Calculated properties

r²SCAN predicts that the Ti-Fe compound TiFe (Pm$\bar{3}$m, cubic) has a longitudinal elastic wave velocity of 7.31 km/s, a v$_{T}$ of 4.15 km/s and a Θ$_{D}$ of 585 K. In experiments on it, the Debye temperature is 529 K (CsCl type, Mossbauer lattice temperature from 78-295 K slope, bare Fe atom mass assumed, 57Fe Mossbauer recoil-free fraction).
r2SCAN and r2SCAN+rVV10 predicts that zinc chloride (ZnCl$_{2}$) (I$\bar{4}$2d, tetragonal) (remark: signs depend on the cell's orientation) has a clamped-ion electro-optic coefficient r$_{63}$ of -0.79 pm/V and a clamped-ion electro-optic coefficient r$_{41}$ of -0.76 pm/V.
HSE predicts that the Zr-Ga compound Zr$_{5}$Ga (Cmmm, orthorhombic) has a calculated band gap of 0.00 eV.
r2SCAN+rVV10 predicts that potassium iron zirconium selenide (KFeZrSe$_{3}$) (P2$_{1}$/m, monoclinic) has a mean atomic volume of 24.8 Å³/atom.
DD-RSH-CAM predicts that a Mg-site vacancy in clinopyroxene CaMgSi$_{2}$O$_{6}$ has an E(2+/+) - E$_{VBM}$ of 2.29 eV, an E$_{CBM}$ - E(2+/+) of 6.95 eV, an E(-/2-) - E$_{VBM}$ of 3.40 eV and an E$_{CBM}$ - E(-/2-) of 5.84 eV.
r2SCAN+rVV10 predicts that C$_{24}$H$_{38}$N$_{4}$NiO$_{4}$P$_{2}$S$_{4}$ (P$\bar{1}$, triclinic) has a V$_{zz}$(Ni) of -3.51 ×10²¹ V/m², an asymmetry parameter of the electric field gradient at Ni of 0.48, an unsigned quadrupole coupling constant (QCC) of Ni of 13.7 MHz, a highest-frequency Ni NQR line of 7.13 MHz, a V$_{zz}$(P) of -3.34 ×10²¹ V/m² and an asymmetry parameter of the electric field gradient at P of 0.73.
r2SCAN shifted to the HSE06 gap predicts that rubidium potassium protactinium oxide (Rb$_{2}$KPaO$_{4}$) (P2/m, monoclinic) has a n(589 nm) at 54° from the a axis of 1.75, a refractive index n$_{b}$ at 589 nm of 1.82 and a refractive index (589 nm, 33° from c) of 1.87.
GGA-PBEsol gives silver scandium selenide (AgScSe$_{2}$) (P4$_{2}$/m, tetragonal) a mean atomic volume of 29.1 Å³/atom.